Computed values

When Ti₆Co₅Pd in Immm, no. 71 is calculated with r²SCAN, the volume of the unit cell (24 atoms) is 331.2 Å³.
We ran r²SCAN on CdHfRh₄Zn₂ in P4/mmm, no. 123 and found that its volume of the unit cell is 119.0 Å³ and its number of formula units Z is 1.
When Ho₂UO₆ in Immm, no. 71 is calculated with r²SCAN, the volume of the unit cell (Z = 2) is 221.2 Å³.
When LiFeF3 in P1 is calculated with r²SCAN, the volume of the unit cell (Z = 8) is 426.0 Å³ and the volume per atom is 10.65 Å³.
When ordered Rb₀.₅Na₀.₅Cu₃S₂ in P1̄, no. 2 is calculated with r²SCAN, the volume of the unit cell is 421.0 Å³, the number of atoms in the cell is 24 and the volume per atom is 17.54 Å³.
We ran SevenNet-l3i5 (machine-learned potential) on YHfTaO₆ in P3̄1c, no. 163 and found that its volume of the unit cell (18 atoms) is 242.2 Å³ and its volume per atom is 13.45 Å³.
When KDy₂AlO₅ in I4/mcm, no. 140 is calculated with r²SCAN, the volume of the unit cell is 458.3 Å³ and the number of atoms in the cell is 36.
When Ru₂Cu in I4/mcm, no. 140 is calculated with GGA-PBE, the volume of the unit cell (12 atoms) is 161.6 Å³ and the volume per atom is 13.46 Å³.